{"formula": "cubic MnFeCo2", "sg": "Fm-3m", "xc": "DFT (r2SCAN)", "mean energy of a set of vacancies [eV]": 2.29}
{"formula": "monoclinic Sc2Ta3Ge4", "sg": "P2_1/c", "xc": "DFT (r2SCAN)", "mean energy of a set of vacancies [eV]": 2.26}
{"formula": "orthorhombic NiIrGe2", "sg": "Pmn2_1", "xc": "DFT (r2SCAN)", "mean energy of a set of vacancies [eV]": 1.85}